formula & space group & system & theory & remark & result & expt. \\
\hline
Y6NiGe2 & P-62m & biaxially strained by -1% in the (10-10) plane & r²SCAN & - & average DOS within approximately ±0.2 eV of the Fermi level 1.325 states/eV per atom; energy difference ΔE with respect to the unstrained lattice 1.208 meV/atom; mean in-plane stress σ∥ (positive = tensile) -0.735 GPa & - \\
L12 Au3Cu & - & (110) in-plane biaxial strain of +2%, no out-of-plane cell relaxation & PBEsol & - & energy difference ΔE with respect to the unstrained lattice 12.73 meV/atom; mean in-plane stress σ∥ (positive = tensile) 6.346 GPa & - \\
Cs3NbCl7 & P4/mbm & - & r2SCAN+rVV10 & - & net magnetic moment μ 0.09 μ_B/atom & - \\
Co4Ni8Cu & C2/m & - & r2SCAN + SOC & - & spin magnetisation 1.12 T & - \\
beta-UO3 & - & - & r2SCAN+D3 & - & formation enthalpy -3.15 eV atom⁻¹ & formation enthalpy = -3.1619 eV/atom (β, 298.15 K, solution calorimetry) \\
Rb2NbF6 & P-3m1 & (0001) surface, ending in Rb over 3 F & r²SCAN & - & mean in-plane tensile surface stress 0.0 N/m & - \\
CdI2-type MgI2 & - & - & r2SCAN+rVV10 and r2SCAN & - & wavenumber ν̃ of the most intense IR line 174 cm-1; infrared intensity IIR of the strongest IR-active phonon 540 km/mol; combined IR intensity of all vibrational modes 654 km/mol; maximum polar-mode LO frequency ωLO 291 cm-1 & - \\
monoclinic HfO2 & - & complex formed by an In-for-Hf substitution and a F interstitial defect (In_Hf–F_i) & HSE06 & In_Hf–F_i(0) can rearrange into a lower defect; the host may rearrange around In_Hf–F_i(0); In_Hf–F_i can rearrange into a lower defect; shallow levels aren't counted & highest stable charge state 0 e & - \\
Gd2Mg3Ni2 & Cmmm & - & r²SCAN & - & largest spin magnetic moment in an atom-centered sphere 7.09 Bohr magnetons & - \\
Sr5CaBr12 & C2/m & - & r2SCAN+rVV10 & - & in-plane electron mass 0.35 mₑ; electron density-of-states effective mass 0.36 mₑ; NC (300 K) 5.4e+18 cm^-3; E_CB2 − E_CB1 0.80 eV; hole effective mass 1.3 mₑ; in-plane hole effective mass 2.1 mₑ & - \\
Sr2PdIn2Sn4 & I4/mmm & - & r²SCAN & - & density of states at the Fermi level 0.40 per eV per atom & - \\
LiTlZnTe2 & C2/m & - & r2SCAN+rVV10 & - & electron mass 9° off the ab-plane normal 0.26 mₑ; me* along b 0.41 mₑ; effective electron mass at 9° to the a direction 1.2 mₑ & - \\